C2 Co1 U1 [P4/nmm] by r2SCAN, harmonic -> upper edge divided by lower edge of the lowest-frequency gap in the r2SCAN phonon spectrum (set to 1 without a gap) 1.19, r2SCAN ZPE 65.3 meV per atom, S_vib(298 K, r2SCAN) 83.2 J/(mol K)
Al1 Ca3 N3 [P21/c] by r2SCAN, harmonic -> upper edge divided by lower edge of the lowest-frequency gap in the r2SCAN phonon spectrum (set to 1 without a gap) 1.04, r2SCAN ZPE 63.1 meV per atom, S_vib(298 K, r2SCAN) 136.5 J/(mol K)
Ni1 Si1 Zr2 [P21/m] by r2SCAN, harmonic -> upper edge divided by lower edge of the lowest-frequency gap in the r2SCAN phonon spectrum (set to 1 without a gap) 1.47, r2SCAN ZPE 35.8 meV per atom, S_vib(298 K, r2SCAN) 120.4 J/(mol K)
Ac1 Ag1 O1 S1 [P4/nmm], element: Ag by r2SCAN, harmonic -> upper edge divided by lower edge of the lowest-frequency gap in the r2SCAN phonon spectrum (set to 1 without a gap) 1.12, r2SCAN ZPE 34.0 meV per atom, S_vib(298 K, r2SCAN) 143.2 J/(mol K), silver phonon band centre ωav (r2SCAN) 70 cm-1, mean force constant of Ag (r2SCAN) 39 N/m, RMS displacement of Ag along one axis at 0 K (r2SCAN) 0.0517 angstrom
berlinite (AlPO4) [P3121] by r2SCAN, harmonic -> upper edge divided by lower edge of the lowest-frequency gap in the r2SCAN phonon spectrum (set to 1 without a gap) 1.02, r2SCAN ZPE 102.5 meV per atom, S_vib(298 K, r2SCAN) 89.4 J/(mol K); vs experiment: standard entropy = 90.8 J/(mol K) (hexagonal, 298 K)
Al3 Mg1 N3 O1 [Pmn21] by r2SCAN, harmonic -> upper edge divided by lower edge of the lowest-frequency gap in the r2SCAN phonon spectrum (set to 1 without a gap) 1, r2SCAN ZPE 92.0 meV per atom, S_vib(298 K, r2SCAN) 91.2 J/(mol K)
B2 Fe1 Mn1 [Amm2] by r2SCAN, harmonic -> upper edge divided by lower edge of the lowest-frequency gap in the r2SCAN phonon spectrum (set to 1 without a gap) 1.39, r2SCAN ZPE 78.9 meV per atom, S_vib(298 K, r2SCAN) 57.2 J/(mol K)
YCd2AsSe2 [P-3m1] by r2SCAN+rVV10, harmonic -> upper edge divided by lower edge of the lowest-frequency gap in the r2SCAN phonon spectrum (set to 1 without a gap) 1, r2SCAN ZPE 22.5 meV per atom, S_vib(298 K, r2SCAN) 253.2 J/(mol K)